DFT results

Within phonons at Γ and the response to a field (r²SCAN), PbCu2O2 [C2/c] (temperature: 900, bands: hse06, carriers: holes, doping: 19) is found to have a static permittivity, as AMSET was given it of 16.6 and a polar phonon's effective energy of 22 meV.
Ag2Ga2TeS3 [C2] was studied in phonons at Γ and the response to a field (r²SCAN), where its static permittivity, as AMSET was given it equals 10.1 and its polar phonon's effective energy equals 31 meV.
Within phonons at Γ and the response to a field (r²SCAN), Y2Se2S [Immm] is found to have a static permittivity, as AMSET was given it of 14.9 and a polar phonon's effective energy of 34 meV.
Within phonons at Γ and the response to a field (r²SCAN), ScAlCO [R-3m] (temperature: 900, bands: hse06, carriers: electrons, doping: 19) is found to have a static permittivity, as AMSET was given it of 21.8 and a polar phonon's effective energy of 75 meV.
Within phonons at Γ and the response to a field (r²SCAN), HgBeSe2 [I-42d] is found to have a static permittivity, as AMSET was given it of 15.5 and a polar phonon's effective energy of 16 meV.
Within phonons at Γ and the response to a field (r²SCAN), orthorhombic distrontium germanide [Pnma] is found to have a static permittivity, as AMSET was given it of 25.0 and a polar phonon's effective energy of 17 meV.
AcCoC2 [P41] (temperature: 600, bands: hse06, carriers: electrons, doping: 19) was studied in phonons at Γ and the response to a field (r²SCAN+rVV10), where its static permittivity, as AMSET was given it equals 37.3 and its polar phonon's effective energy equals 25 meV.
Within phonons at Γ and the response to a field (r²SCAN+rVV10), MgCdZn2Te4 [I-42m] is found to have a static permittivity, as AMSET was given it of 9.6 and a polar phonon's effective energy of 25 meV.
Within phonons at Γ and the response to a field (r²SCAN+rVV10), B1 magnesium sulphide (temperature: 300, bands: hse06, carriers: holes, doping: 19) is found to have a static permittivity, as AMSET was given it of 13.8 and a polar phonon's effective energy of 51 meV.
Within phonons at Γ and the response to a field (r²SCAN+rVV10), K2Na2Sn2Sb2IBr [R3m] (temperature: 600, bands: hse06, carriers: electrons, doping: 19) is found to have a static permittivity, as AMSET was given it of 10.4 and a polar phonon's effective energy of 18 meV.